crystal & symmetry & method & result \\
\hline
hexagonal GdMgGa & P$\bar{6}$2m & r²SCAN & elastic constant (C11) 115 GPa; elastic constant (C12) 27.4 GPa; elastic constant (C13) 40.4 GPa; elastic constant (C33) 111 GPa; elastic constant (C44) 65.1 GPa \\
tetragonal MgCoSb & P4/nmm & r²SCAN & elastic constant (C11) 159 GPa; elastic constant (C12) 35.2 GPa; elastic constant (C13) 41.6 GPa; elastic constant (C33) 160 GPa; elastic constant (C44) 31.6 GPa; elastic constant (C66) 46.0 GPa \\
cubic HfCoRuGa & F$\bar{4}$3m & r²SCAN & elastic constant (C11) 342 GPa; elastic constant (C12) 139 GPa; elastic constant (C44) 108 GPa \\
monoclinic PdAu$_{4}$Zn & C2/m & r²SCAN & elastic constant (C46) -13.8 GPa \\
V5Se4S4 & C2/m & r²SCAN & elastic constant (C46) 6.6 GPa \\
monoclinic CsThS$_{2}$F & P2$_{1}$/m & r2SCAN+rVV10 & elastic constant (C46) 2.6 GPa \\
monoclinic C$_{11}$H$_{14}$Cl$_{2}$O & P2$_{1}$ & r2SCAN+rVV10 & elastic constant (C46) -1.1 GPa \\
monoclinic Ba$_{2}$ZnSbN & P2$_{1}$/m & r2SCAN+rVV10 & elastic constant (C11) 81.3 GPa; elastic constant (C12) 26.1 GPa; elastic constant (C13) 29.5 GPa; elastic constant (C22) 99.7 GPa; elastic constant (C23) 26.7 GPa; elastic constant (C33) 67.5 GPa \\
orthorhombic AgCuO$_{2}$ & Pmmm & r²SCAN & elastic constant (C55) 6.9 GPa \\
monoclinic BaMgIn$_{11}$ & C2/m & r²SCAN & elastic constant (C46) -0.6 GPa \\
monoclinic chromium tetrafluoride & P2$_{1}$/c & r2SCAN+U+rVV10 & elastic constant (C44) 78.0 GPa; elastic constant (C55) 28.3 GPa; elastic constant (C66) 28.5 GPa; elastic constant (C15) -6.3 GPa; elastic constant (C25) -11.8 GPa; elastic constant (C35) -24.4 GPa \\
monoclinic Y$_{6}$ScAl$_{2}$ & C2/m & r²SCAN & elastic constant (C46) -0.1 GPa \\
2H-cuprous ferrite & P6$_{3}$/mmc & r2SCAN+U & elastic constant (C11) 221 GPa; elastic constant (C12) 82.8 GPa; elastic constant (C13) 120 GPa; elastic constant (C33) 465 GPa; elastic constant (C44) 25.1 GPa \\
orthorhombic HfZr$_{2}$O & Pnna & r²SCAN & elastic constant (C11) 274 GPa; elastic constant (C12) 81.5 GPa; elastic constant (C13) 79.6 GPa; elastic constant (C22) 279 GPa; elastic constant (C23) 85.6 GPa; elastic constant (C33) 266 GPa \\
triclinic C$_{20}$H$_{20}$N$_{4}$O$_{18}$Tb$_{2}$ & P$\bar{1}$ & r2SCAN+rVV10 & elastic constant (C44) 10.4 GPa; elastic constant (C55) 8.1 GPa; elastic constant (C66) 15.3 GPa; elastic constant (C14) -1.9 GPa; elastic constant (C15) -0.9 GPa; elastic constant (C16) 4.7 GPa \\
rhombohedral SrMg(CO$_{3}$)$_{2}$ & R$\bar{3}$ & r²SCAN & elastic constant (C11) 197 GPa; elastic constant (C12) 69.0 GPa; elastic constant (C13) 58.2 GPa; elastic constant (C33) 96.5 GPa; elastic constant (C44) 31.8 GPa; elastic constant (C14) 18.0 GPa \\
CaYMg17 & R3m & r²SCAN & elastic constant (C11) 77.5 GPa; elastic constant (C12) 20.8 GPa; elastic constant (C13) 16.8 GPa; elastic constant (C33) 81.2 GPa; elastic constant (C44) 24.7 GPa; elastic constant (C14) -1.4 GPa \\
monoclinic Zr$_{4}$Co$_{3}$Rh & Pm & r²SCAN & elastic constant (C44) 67.6 GPa; elastic constant (C55) 45.8 GPa; elastic constant (C66) 56.4 GPa; elastic constant (C15) -1.1 GPa; elastic constant (C25) 1.4 GPa; elastic constant (C35) -4.8 GPa \\
monoclinic C$_{4}$H$_{8}$GeO$_{8}$ & P2$_{1}$/c & r2SCAN+rVV10 & elastic constant (C44) 16.9 GPa; elastic constant (C55) 13.5 GPa; elastic constant (C66) 16.0 GPa; elastic constant (C15) -3.4 GPa; elastic constant (C25) 4.4 GPa; elastic constant (C35) 0.5 GPa \\
m-zirconia & - & r²SCAN & elastic constant (C11) 320 GPa; elastic constant (C12) 175 GPa; elastic constant (C13) 88.5 GPa; elastic constant (C22) 397 GPa; elastic constant (C23) 165 GPa; elastic constant (C33) 250 GPa \\
Bi2Te7Cl8 & P-1 & r2SCAN+rVV10 & elastic constant (C45) 1.0 GPa; elastic constant (C46) -0.1 GPa; elastic constant (C56) 0.9 GPa \\
monoclinic MgCu$_{2}$Au$_{2}$ & C2/m & r²SCAN & elastic constant (C46) -2.0 GPa \\
orthorhombic Ba$_{3}$Al$_{2}$P$_{4}$ & Pnma & r2SCAN+rVV10 & elastic constant (C44) 26.4 GPa; elastic constant (C55) 30.8 GPa; elastic constant (C66) 23.0 GPa \\
triclinic C$_{24}$H$_{20}$Br$_{2}$N$_{2}$O$_{4}$ & P$\bar{1}$ & r2SCAN+rVV10 & elastic constant (C45) 1.8 GPa; elastic constant (C46) 4.0 GPa; elastic constant (C56) -0.1 GPa \\